DFT results

compound  functional  remark  result
La<sub>4</sub>O<sub>4</sub>Se<sub>3</sub> (010)/cubic GeTe (100) interface, fit 2  r2SCAN+rVV10  -  W<sub>sep</sub> 0.874 J m⁻²; shortest nearest-neighbor distance across the interface 2.52 Å; interface dipole Δ -1.49 eV
Cr<sub>5</sub>B<sub>3</sub> (001)/SnO (001) interface  r2SCAN+rVV10  this method failed a lab check: work of separation  W<sub>sep</sub> 1.72 J m⁻²
SrPd<sub>2</sub> (100)/fcc Co (100) interface  r2SCAN+rVV10  -  W<sub>sep</sub> 2.68 J m⁻²; shortest nearest-neighbor distance across the interface 2.49 Å; work function of the film minus that of the substrate -0.63 eV
InGaZnO<sub>4</sub> (11-20)/ZnPdF<sub>6</sub> (01-12) interface  r2SCAN+rVV10  -  W<sub>sep</sub> 0.77 J m⁻²; shortest nearest-neighbor distance across the interface 1.84 Å; interface dipole Δ -1.36 eV
ZrN (100)/AlF<sub>3</sub> (10-14) interface  r2SCAN+rVV10  this method failed a lab check: work of separation  W<sub>sep</sub> 1.03 J m⁻²
SrHBr (001)/OsAl<sub>2</sub> (001) interface  r2SCAN+rVV10  -  W<sub>sep</sub> 0.41 J m⁻²; shortest nearest-neighbor distance across the interface 2.78 Å; interface dipole Δ -0.01 eV
Pna21 CdP2(010) on Aea2 Si2CN4(100)  r2SCAN+rVV10  -  W<sub>sep</sub> 0.555 J m⁻²; shortest nearest-neighbor distance across the interface 2.21 Å; interface dipole Δ -0.227 eV
ZnSnAs<sub>2</sub> (110)/ZnSe (110) interface  r2SCAN+rVV10  -  W<sub>sep</sub> 1.25 J m⁻²; distance between the closest film and substrate atoms 2.39 Å; interface dipole Δ -0.10 eV
Gd<sub>2</sub>Ti<sub>2</sub>O<sub>7</sub> (100)/CaSO<sub>4</sub> (010) interface  r2SCAN+rVV10  -  W<sub>sep</sub> 0.92 J m⁻²; shortest nearest-neighbor distance across the interface 2.19 Å; interface dipole Δ 0.19 eV
Ni<sub>3</sub>Sn<sub>4</sub> (001)/Cr<sub>2</sub>AlC (10-10) interface  r2SCAN+rVV10  -  W<sub>sep</sub> 1.84 J m⁻²; shortest nearest-neighbor distance across the interface 1.88 Å; work function of the film minus that of the substrate -0.0669 eV
bcc W (100)/Ca<sub>4</sub>Al<sub>6</sub>O<sub>13</sub> (100) interface  r2SCAN+rVV10  this method failed a lab check: work of separation  W<sub>sep</sub> 2.55 J m⁻²
CuZn (110) on BN (110) (zinc blende type)  r2SCAN+rVV10  this method failed its lab check  W<sub>sep</sub> 0.88 J m⁻²; adhesion work (no more than twice the surface energy of the metal) 0.88 J m⁻²; wetting angle θ 117 °
Pnma CuSbS2(001) on Pmn21 Cu2ZnSiS4(010)  r2SCAN+rVV10  -  W<sub>sep</sub> 0.870 J m⁻²; shortest nearest-neighbor distance across the interface 2.26 Å; interface dipole Δ 0.438 eV
Ru (10-10)/LiF (100) interface  r2SCAN+rVV10  this method failed a lab check: work of separation  W<sub>sep</sub> 0.692 J m⁻²
P-4m2 Ga2AsP(100) [zincblende (110)] on P4mm BaTiO3(110)  r2SCAN+rVV10  -  W<sub>sep</sub> 1.29 J m⁻²; shortest nearest-neighbor distance across the interface 1.95 Å; interface dipole Δ 1.86 eV
YZn (100)/LiCl (100) interface, fit 2  r2SCAN+rVV10  this method failed a lab check: work of separation  W<sub>sep</sub> 0.589 J m⁻²
Pm-3m ThRh3(100) on Fm-3m ThP(100), fit 2  r2SCAN+rVV10  -  W<sub>sep</sub> 3.81 J m⁻²; shortest nearest-neighbor distance across the interface 2.26 Å; work function of the film minus that of the substrate 1.98 eV
Pt (100)/AlNbO<sub>4</sub> (001) interface  r2SCAN+rVV10  this method failed a lab check: work of separation  W<sub>sep</sub> 1.05 J m⁻²
NbIr (101)/TiRe (110) interface  r2SCAN+rVV10  -  W<sub>sep</sub> 5.48 J m⁻²; shortest nearest-neighbor distance across the interface 2.62 Å; work function of the film minus that of the substrate -0.52 eV
TaN (10-11) [P-6m2]/MoP<sub>2</sub> (111) interface  r2SCAN+rVV10  -  W<sub>sep</sub> 4.07 J m⁻²; shortest nearest-neighbor distance across the interface 2.49 Å; work function of the film minus that of the substrate -0.65 eV
Mo (110) on N-terminated TaN (11−21) (ε-TaN type)  r2SCAN+rVV10  -  W<sub>sep</sub> 3.82 J m⁻²; adhesion work (no more than twice the surface energy of the metal) 3.82 J m⁻²; wetting angle θ 82.3 °; separation between the metal and substrate slabs 1.07 Å
SrF<sub>2</sub> (111)/MgI<sub>2</sub> (0001) interface  r2SCAN+rVV10  -  W<sub>sep</sub> 0.231 J m⁻²; shortest nearest-neighbor distance across the interface 3.63 Å; interface dipole Δ 0.200 eV
Mg<sub>2</sub>Si (110)/InSb (110) interface  r2SCAN+rVV10  -  W<sub>sep</sub> 1.34 J m⁻²; shortest nearest-neighbor distance across the interface 2.67 Å; interface dipole Δ -0.440 eV
Co<sub>2</sub>MnSi (110)/Ir (110) interface  r2SCAN+rVV10  -  W<sub>sep</sub> 5.25 J m⁻²; shortest nearest-neighbor distance across the interface 2.45 Å; work function of the film minus that of the substrate -0.308 eV